First-principles data

At the r2SCAN meta-GGA level, wurtzite ZnO [P63mc] shows a phonon thermal conductivity κ_ph in the direction where it is highest, from the Boltzmann equation with r2SCAN at 300 K of 52.98 W/mK.

At the r2SCAN + spin-orbit coupling level, electrons in Sr3Mg2Cu2Sb4 [P-3m1] (remark: The undoped crystal's own electrons and holes change the coefficient by 10 μV/K or more up to 10¹⁹ per cm³ at 600 K and up to 10²⁰ at 900 K, and the second set's often at heavier doping and lower temperature too. Those values, of which some even have their sign reversed, hang on the gap, and on giving electrons and holes the same relaxation time. r2SCAN usually makes a gap too narrow. HSE06 gives these bands a gap of 0.60 eV) shows a thermopower at 900 K for a doping level of 1e+18 cm⁻³ of 45 μV K⁻¹, a thermopower at 900 K for a doping level of 1e+19 cm⁻³ of -109 μV K⁻¹, a thermopower at 900 K for a doping level of 1e+20 cm⁻³ of -294 μV K⁻¹ and a thermopower at 900 K for a doping level of 1e+21 cm⁻³ of -140 μV K⁻¹.

According to r2SCAN meta-GGA, BeSiP₂ [I4̄2d, #122] has an electron eff. mass (ab plane) of 0.39 m_e and an electron m* (∥ c) of 0.31 m_e.

At the vdW-DF-cx level, Ba₂Bi₂Te₅ [P3̄m1, #164] shows a calculated density of 6.57 g/cm^3 and a decomposition energy (negative if stable) of 59 meV per atom.

At the r2SCAN+rVV10 level, GeIrS₄ [C2/m, #12] shows a reflectivity for light of wavelength 450 nm of 33 %, a reflectivity for light of wavelength 550 nm of 29 %, a reflectivity for light of wavelength 633 nm of 23 % and a reflectivity for light of wavelength 650 nm of 23 %.

At the r2SCAN+rVV10 level, MnPtSe₄ [C2/m, #12] (at 300 K) shows a median group velocity of heat-carrying phonons along the direction of lowest thermal conductivity of 0.61 km s⁻¹ and a median heat-carrier lifetime in the least thermally conductive direction of 29 ps.

At the r2SCAN+U level, Zn2NiSeO6 [C2/c] shows a C11 of 249 GPa, a C12 of 96.7 GPa, a C13 of 103 GPa, a C22 of 292 GPa, a C23 of 123 GPa and a C33 of 307 GPa.

According to HSE06 hybrid DFT, a Se_P center in LaSi₂P₆ [Cmc2₁, #36] (site 8b at 0.21 0.12 0.04) has a (1+/1−) defect level above the top of the valence band of 1.24 eV and a (1+/1−) defect level below the bottom of the conduction band of 0.22 eV.

According to r2SCAN+rVV10, C₈H₇BrO [Cc, #9] has a phonon free energy at 50 K of 205 meV per atom, a phonon free energy at 100 K of 203 meV per atom, a phonon free energy at 200 K of 196 meV per atom, a phonon free energy at 298 K of 186 meV per atom, a phonon free energy at 600 K of 134 meV per atom and a phonon free energy at 1000 K of 28 meV per atom.

According to r2SCAN+rVV10, CrSnS3 [R-3] has a B_0 of 30 GPa.

According to r2SCAN meta-GGA, ScTaCoRu [P4mm, #99] has a Ru-site V_zz of 1.62 ×10²¹ V/m², an EFG asymmetry parameter η at the Ru site of 0.00, an absolute value of the nuclear quadrupole coupling constant of ruthenium of 18.0 MHz and a highest-frequency Ru NQR line of 5.39 MHz.

At the r2SCAN+DMFT at 600 K with a fixed double counting level, Sr₃Fe₂CoZn₃As₆ [Pmmn, #59] (double counting: fixed, bands: r2scan, kelvin: 600) shows a magnetic-ion character at the poorer band edge in DMFT, set to 0 if gapless or if a wide band determines the gap of 0.00 %.

At the r2SCAN meta-GGA level, TiMoN2 [P-6] (on the lattice of ZrMoN2) (remark: doubtful) shows a room-temperature resistivity of 52 μΩ·cm.

According to r2SCAN meta-GGA, CaFeO4 [I41/amd] has a surface area fraction of the dominant form on the equilibrium crystal shape of 72 % and an equilibrium crystal shape (ECS) flatness of 1.

According to r2SCAN meta-GGA, Ba₄Rh₃Cu [Pmm2, #25] has a Cu-site V_zz of -4.75 ×10²¹ V/m², an EFG asymmetry parameter η at the Cu site of 0.26, an absolute value of the nuclear quadrupole coupling constant of copper of 25.2 MHz and a highest-frequency Cu NQR line of 12.8 MHz.

According to r2SCAN meta-GGA, KNa₃Cu₂As₂ [Pm, #6] has a calculated lowest direct bandgap of 1.15 eV.